Computed values

Zn0.867Sn0.133O (P63mc), random solid solution / HSE06 (remark: The cell didn't keep the structure that is given, since its atoms moved up to 1.2 Å from their sites, so its values are those of a distorted form) / theoretical band gap with spin-orbit coupling 1.57 eV
ScZr2Ir4Zn (R-3m) / r²SCAN / theoretical band gap with spin-orbit coupling 0.00 eV
Ti10GaSb6 (P-31m) / r²SCAN / theoretical band gap with spin-orbit coupling 0.00 eV
Ce2TaMoN6 (P21/c) / HSE06 / theoretical band gap with spin-orbit coupling 0.00 eV
Sc2HfRh9 (P4/mmm) / r²SCAN / theoretical band gap with spin-orbit coupling 0.00 eV
K2Cr2HAsO10 (P32) / HSE06 / theoretical band gap with spin-orbit coupling 4.39 eV
AuScTe2 (Amm2) / HSE06 / theoretical band gap with spin-orbit coupling 0.00 eV
HfTiRhIr (F-43m) / r²SCAN / theoretical band gap with spin-orbit coupling 0.00 eV
Ti5Co4Pt (P4/mmm) / r²SCAN / theoretical band gap with spin-orbit coupling 0.00 eV
CaTa4S8 (P63/mmc) / r²SCAN / theoretical band gap with spin-orbit coupling 0.00 eV
Cs4SrCa3Br12 (Im-3m) / HSE06 / theoretical band gap with spin-orbit coupling 5.53 eV
HfTiN2 (R-3m) / r²SCAN / theoretical band gap with spin-orbit coupling 0.00 eV
GaAlSb (Ga content 48.9%) (F-43m), random solid solution / HSE06 / theoretical band gap with spin-orbit coupling 1.21 eV / theoretical least direct gap 1.49 eV / theoretical gap bowing 0.35 eV
Sc3CSbN (P-3m1) / r²SCAN / theoretical band gap with spin-orbit coupling 0.00 eV
HfTiPt2 (Amm2) / r²SCAN / theoretical band gap with spin-orbit coupling 0.00 eV
RhPdBi4 (P4/mmm) / r2SCAN+rVV10 / theoretical band gap with spin-orbit coupling 0.00 eV